Calculated properties

At the DFT-HSE06 level, magnesium orthostannate (space group Cmmm, no. 65) shows a volume of the conventional unit cell of 162.5 Å³ and a number of formula units Z of 2.
At the PET-MAD-S 1.6 (machine-learned potential) level, Hf2YN3 (space group I4/mmm, no. 139) shows a unit-cell volume (Z = 2) of 150.7 Å³.
At the DFT-PBEsol level, Al3In4N2As5 (space group R3m, no. 160) shows a unit cell volume (hexagonal axes, Z = 3) of 921.8 Å³.
At the DFT-HSE06 level, Rb4AlIn3Bi4H4 (space group P3m1) shows a volume of the unit cell of 491.6 Å³ and a number of formula units Z of 1.
At the PET-OMat-S (machine-learned potential) level, AgMg2GaSe4 (space group I-42m) shows a cell volume (16 atoms) of 421.3 Å³ and a volume per atom of 26.33 Å³.
At the r2SCAN+rVV10 level, Tl2TeI8 (space group C2/m, no. 12) shows a unit cell volume (22 atoms) of 949.7 Å³.
At the rev-vdW-DF2 level, Sn8TeSe7 (space group Cm) shows a cell volume V (32 atoms) of 895.3 Å³.
According to DFT-r2SCAN, Cr2RbOSe2 (space group P4/mmm, no. 123) has a unit-cell volume of 122.5 Å³, a number of atoms in the cell of 6 and a volume per atom of 20.42 Å³.
At the MACE-MPA-0 (machine-learned potential) level, NiPtCo (space group Imm2, no. 44) shows a unit-cell volume (Z = 2) of 76.40 Å³.
At the HSEsol+SOC level, NiAs-type AlAs (space group P63/mmc) shows a conventional cell volume of 70.72 Å³ and a number of formula units Z of 2.
According to rigid-ion Morse (force field), Zr5SrBa4O15 (space group Cmmm, no. 65) has a unit cell volume (50 atoms) of 734.9 Å³.
According to HSE12, PbMo3Nb3Ge (space group R3, no. 146) has a cell volume (hexagonal axes, 24 atoms) of 400.6 Å³.
At the DFT-HSE06 level, Zn4CoTi5 (space group P4/mmm, no. 123) shows a volume of the unit cell of 147.8 Å³ and a number of atoms in the cell of 10.
According to DFT-PBEsol, CdBiSbTe (space group R3m) has a conventional cell volume (hexagonal axes) of 458.5 Å³, a number of formula units Z of 3 and a volume per atom of 38.21 Å³.
According to DFT-r2SCAN, CuAuTl2O2 (space group C2/m, no. 12) has a unit cell volume (Z = 2) of 262.8 Å³.
At the DFT-r2SCAN level, GaSb3N3As (space group P3m1) shows a unit-cell volume (Z = 1) of 161.6 Å³ and a volume per atom of 20.20 Å³.
According to PET-OMAD-S (machine-learned potential), Pd3Pb (space group Pm-3m) has a volume of the conventional unit cell (4 atoms) of 65.92 Å³.
According to DFT-PBEsol, Zn2SSe (space group P3m1, no. 156) has a cell volume of 83.22 Å³ and a number of formula units Z of 1.
According to DFT-r2SCAN, Zn2PbO4 (space group Imma, no. 74) has a cell volume V (Z = 4) of 343.8 Å³.
At the DFT-PBEsol level, Al2In5As7 (space group R3m, no. 160) shows a unit cell volume (hexagonal axes, Z = 3) of 1116 Å³.
At the DFT-PBEsol level, AlCuSSe (space group Cc, no. 9) shows a unit cell volume (16 atoms) of 313.2 Å³.
At the MACE-MPA-0 (machine-learned potential) level, PdPtSi2 (space group Pmn2_1, no. 31) shows a unit cell volume of 119.6 Å³ and a number of formula units Z of 2.
According to rev-vdW-DF2, AgKSe (space group P4/nmm, no. 129) has a unit cell volume of 154.2 Å³ and a number of atoms in the cell of 6.
At the DFT (LDA) level, stannic sulfide (space group P4_2/mnm, no. 136) shows a unit-cell volume (6 atoms) of 139.8 Å³.
At the DFT-PBEsol level, Zn2Pb2PBi2Sb (space group P1, no. 1) shows a unit-cell volume of 249.2 Å³ and a number of atoms in the cell of 8.
At the DFT-r2SCAN level, MoCsTeO6 (space group P312, no. 149) shows a unit cell volume of 163.6 Å³, a number of atoms in the cell of 9 and a volume per atom of 18.18 Å³.
At the DFT-r2SCAN level, FeCa2LiN2 (space group P4_2/mnm, no. 136) shows a volume of the unit cell (12 atoms) of 188.4 Å³.
According to GFN1-xTB (tight binding), SnSi3 (space group P-4m2, no. 115) has a conventional cell volume of 96.37 Å³ and a number of formula units Z of 1.
At the DFT-r2SCAN level, ordered In0.5Ga0.5P (space group Cm, no. 8) shows a unit-cell volume (16 atoms) of 365.9 Å³ and a volume per atom of 22.87 Å³.
According to PET-OMAD-S (machine-learned potential), double perovskite barium yttrium niobate has a cell volume V of 596.3 Å³ and a number of atoms in the cell of 40.
At the DFT-PBEsol level, CuCo (space group P-3m1, no. 164) shows a cell volume of 65.04 Å³ and a number of atoms in the cell of 6.
At the Stillinger-Weber (force field) level, HgCd2SeTe2 (space group Imm2, no. 44) shows a cell volume of 382.0 Å³ and a number of atoms in the cell of 12.